Computed values

With optB86b-vdW, we obtain for AgLaSn (No. 129) a unit cell volume (6 atoms) of 160.6 Å³.

Calculations on LiCdMnCl6 (P42nm) with r2SCAN+U yield a cell volume of 419.0 Å³ and a number of atoms in the cell of 18.

Calculations on Si5C3Ge2 (No. 44) with DFT-PBEsol yield a volume of the conventional unit cell of 276.4 Å³ and a number of atoms in the cell of 20.

With r2SCAN+rVV10, we obtain for La2Os2I (No. 187) a conventional cell volume of 143.5 Å³ and a number of formula units Z of 1.

With DFT-r2SCAN, we obtain for antiperovskite Li3OBr a unit cell volume of 61.80 Å³, a number of formula units Z of 1 and a volume per atom of 12.36 Å³.

Calculations on Ba3In2P4 (C2/c) with HSEsol yield a volume of the unit cell (36 atoms) of 1054 Å³ and a volume per atom of 29.27 Å³.

Calculations on MoMn2O6 (No. 162) with DFT-HSE06 yield a cell volume V of 87.66 Å³, a number of formula units Z of 1 and a volume per atom of 9.740 Å³.

With SCAN+rVV10, we obtain for Hf4Se2TeS5 (No. 8) a unit-cell volume of 584.0 Å³ and a number of atoms in the cell of 24.